Computed values

Crystal  Space group  Case  Method  Calculated band gap [eV]
Ag3SO4F  No. 215  -1% uniaxial strain along [110]  r2SCAN meta-GGA  1.2
Ga2Bi5O12  No. 12  -  HSE06 hybrid DFT  0.0
NaAmNb4O12  I4/mmm  -  HSE06 hybrid DFT  2.2
Cs3RbSe2O6  No. 164  -  HSE06 hybrid DFT  5.5